We ran r2SCAN on Ba4AuAg2 in C2/m and found that its volume of the conventional unit cell (Z = 2) is 586.0 Å³.
When Fe2Co3Ge in C2/m is calculated with HSE06 (remark: doubtful), the volume of the conventional unit cell (12 atoms) is 145.9 Å³.
We ran r2SCAN0 on 1:2 ordered perovskite barium magnesium tantalate and found that its volume of the conventional unit cell is 202.7 Å³ and its number of atoms in the cell is 15.
When Co2Sn3S3 in R-3 is calculated with r2SCAN, the volume of the conventional unit cell (hexagonal axes) is 1808 Å³, the number of formula units Z is 12 and the volume per atom is 18.83 Å³.
When dicalcium silicate (Ca2SiO4) in P2_1/c is calculated with MACE-MPA-0 (machine-learned potential), the volume of the conventional unit cell is 391.8 Å³ and the number of formula units Z is 4.
We ran r2SCAN+D4 on Bi2O2(TeO3) in Aem2 and found that its volume of the conventional unit cell (64 atoms) is 1052 Å³ and its volume per atom is 16.44 Å³.
We ran r2SCAN on Li2GeS3 in Cmc21 and found that its volume of the conventional unit cell is 485.3 Å³ and its number of atoms in the cell is 24.
When MgGeAs2 in I-42d is calculated with vdW-DF3-opt2, the volume of the conventional unit cell (16 atoms) is 401.9 Å³ and the volume per atom is 25.12 Å³.